Calculated properties

Ba2Zn3Ga4Al in P-4m2 | r2SCAN | ρλ product along the least favorable axis: 36.6 ×10⁻¹⁶ Ω m²
monoclinic SrY₂Ni₄Ga₂ in C2/m, monoclinic | r2SCAN | ρλ product along the least favorable axis: 28.1 ×10⁻¹⁶ Ω m²
hexagonal Rh in P6₃/mmc, hexagonal | r2SCAN | ρλ product along the least favorable axis: 4.20 ×10⁻¹⁶ Ω m²
tetragonal Rh₂TiIn in P4/mmm, tetragonal | r2SCAN | ρλ product along the least favorable axis: 24.7 ×10⁻¹⁶ Ω m²
monoclinic Sc₂HfSe₄ in C2/m, monoclinic | r2SCAN | ρλ product along the least favorable axis: 92.3 ×10⁻¹⁶ Ω m²
hexagonal Hf₅FeSn₃ in P6₃/mcm, hexagonal | r2SCAN | ρλ product along the least favorable axis: 43.2 ×10⁻¹⁶ Ω m² | spin polarization of the current: -1 %
YCoGe2 in Immm | r2SCAN | ρλ product along the least favorable axis: 72.7 ×10⁻¹⁶ Ω m²
CaLa2SbN in P4/mmm | r2SCAN+rVV10 | ρλ product along the least favorable axis: 15.0 ×10⁻¹⁶ Ω m²
NbVAl in Pnma | r2SCAN | ρλ product along the least favorable axis: 22.8 ×10⁻¹⁶ Ω m²
tetragonal Zr₈ZnC₄ in I4/m, tetragonal | r2SCAN | ρλ product along the least favorable axis: 32.0 ×10⁻¹⁶ Ω m²
orthorhombic SrAg₁₀In₂ in Fmmm, orthorhombic | r2SCAN | ρλ product along the least favorable axis: 18.8 ×10⁻¹⁶ Ω m²
Y5Pt2As in I4/mcm | r2SCAN | ρλ product along the least favorable axis: 32.8 ×10⁻¹⁶ Ω m²